## orthorhombic Mg-Ga-Sn compound Mg5Ga3Sn (space group Amm2)
r²SCAN results
unit cell volume: 376.6 Å³
number of atoms in the cell: 18
volume per atom: 20.92 Å³

## 1T-ZrS2 (space group P-3m1)
LDA results
unit cell volume: 62.74 Å³
number of atoms in the cell: 3
volume per atom: 20.91 Å³

## rhombohedral SnSi3 (tin silicide) (space group R3m)
LDA results
unit cell volume (hexagonal axes): 277.4 Å³
number of formula units Z: 3
volume per atom: 23.12 Å³

## RbSnCl2F (space group Cmcm)
r²SCAN+rVV10 results
unit cell volume (Z = 4): 597.0 Å³

## rhombohedral MnSi15N32 (space group R-3)
r²SCAN results
unit cell volume (hexagonal axes, 144 atoms): 1060 Å³
volume per atom: 7.360 Å³

## tetragonal Ca2Au3Al4Ge (calcium gold aluminum germanide) (space group P-4m2)
r²SCAN results
unit cell volume: 201.0 Å³
number of atoms in the cell: 10
volume per atom: 20.10 Å³

## rhombohedral Ag3Au3GaSb (silver gold gallium antimonide) (space group R3m)
PBE results
unit cell volume (hexagonal axes): 455.1 Å³
number of atoms in the cell: 24

## tetragonal AgCu2SbS4 (space group I-42m)
HSE06 results
unit cell volume (16 atoms): 338.7 Å³
volume per atom: 21.17 Å³

## GeBi2Te4 (space group I-4m2)
PET-MAD-S 1.6 (machine-learned potential) results
unit cell volume: 471.7 Å³
number of formula units Z: 2
volume per atom: 33.69 Å³

## MgCdSi2As4 (space group I-4)
r²SCAN results
unit cell volume (16 atoms): 378.3 Å³

## NaCuHg (space group P-6m2)
SevenNet-0 (machine-learned potential) results
unit cell volume (3 atoms): 64.08 Å³

## trigonal AuBiAsF (space group P3m1)
PBE+D3(BJ) results
remark: doubtful: the cell's symmetry or starting geometry may have kept it from a lower structure
unit cell volume (Z = 1): 95.89 Å³

## CaPdPtGe2 (space group I-4m2)
HSE06 results
unit cell volume: 188.8 Å³
number of atoms in the cell: 10
volume per atom: 18.88 Å³

## tetragonal Y-Fe-Ni compound Y3FeNi2 (space group P4/mmm)
MACE-MPA-0 (machine-learned potential) results
unit cell volume (6 atoms): 117.5 Å³
volume per atom: 19.59 Å³

## triclinic MnAlO3 (manganese aluminum oxide) (space group P-1)
MACE-MPA-0 (machine-learned potential) results
unit cell volume: 98.80 Å³
number of atoms in the cell: 10

## trigonal Ba2SrTi3O9 (barium strontium titanium oxide) (space group P-3m1)
SevenNet-l3i5 (machine-learned potential) results
unit cell volume: 192.8 Å³
number of formula units Z: 1
volume per atom: 12.85 Å³

## orthorhombic Zr2AlO5 (zirconium aluminum oxide) (space group Cmcm)
MACE-MPA-0 (machine-learned potential) results
unit cell volume: 412.0 Å³
number of atoms in the cell: 32
volume per atom: 12.87 Å³

## La2ReO5(CN) (space group Pm)
r²SCAN+rVV10 results
unit cell volume: 141.0 Å³
number of atoms in the cell: 10
volume per atom: 14.10 Å³

## trigonal GaAl2PN2 (space group P3m1)
PBEsol results
unit cell volume: 81.68 Å³
number of formula units Z: 1

## orthorhombic zirconium tetrafluoride (space group Ccce)
PET-OMat-S+D3(BJ) (machine-learned potential) results
unit cell volume (Z = 4): 252.2 Å³
volume per atom: 12.61 Å³

## LaYPd2As2O2 (space group P4mm)
r²SCAN results
unit cell volume: 141.8 Å³
number of formula units Z: 1

## orthorhombic Ba3ZrTiSnO9 (space group Amm2)
PBE results
unit cell volume (Z = 2): 427.0 Å³

## cubic Sc-Mo compound ScMo2 (space group Fd-3m)
r²SCAN results
unit cell volume (Z = 8): 434.6 Å³

## cubic Au-Ag compound AuAg (space group Fd-3m)
PBE results
unit cell volume: 570.8 Å³
number of formula units Z: 16

## orthorhombic Y-Rh-Pt compound Y2RhPt5 (space group Pbam)
r²SCAN results
unit cell volume (16 atoms): 272.2 Å³

## beta-diniobium nitride
PBE results
unit cell volume (Z = 3): 123.8 Å³

## tetragonal Al-La compound Al4La (space group I4/mmm)
PET-MAD-S 1.6 (machine-learned potential) results
unit cell volume (10 atoms): 209.7 Å³
volume per atom: 20.97 Å³

## trigonal Sr3ZrAl2O9 (strontium zirconium aluminum oxide) (space group P-3m1)
r²SCAN results
unit cell volume: 179.6 Å³
number of formula units Z: 1
volume per atom: 11.98 Å³

## triclinic H8Si9C4O15F6 (space group P1)
r²SCAN results
unit cell volume: 554.0 Å³
number of atoms in the cell: 42

## La8Po3O8Se (space group P4/mmm)
r²SCAN results
unit cell volume (Z = 1): 451.2 Å³

## orthorhombic MgCrFe2B4 (magnesium chromium iron boride) (space group Pmmm)
rVV10 results
unit cell volume (Z = 1): 72.99 Å³

## cubic Ce-Ga compound CeGa (space group Pm-3m)
PET-OMat-S (machine-learned potential) results
unit cell volume (2 atoms): 48.84 Å³